According to r²SCAN+rVV10, K2NpI6 (R-3) has a net moment of 0.00 μB per atom. At the AMSET without the carriers' screening of phonons (r²SCAN's bands fitted to HSE06's, with spin-orbit coupling) level, BeZnSi2P4 (I-42m) (temperature: 600, bands: hse06, carriers: electrons, doping: 19) shows a mobility of electrons at 600 K by AMSET of 126 cm²/(V s), a mobility of electrons at 600 K by AMSET along the second-best axis of 166 cm²/(V s), a share of polar phonons in the pure crystal's scattering of electrons at 600 K of 83 %, a rate at which polar phonons scatter electrons in the pure crystal at 600 K of 26.7 per ps, a mobility with 10¹⁹ electrons per cm³ at 600 K by AMSET of 68 cm²/(V s) and a conductivity with 10¹⁹ electrons per cm³ at 600 K by AMSET of 109 S/cm.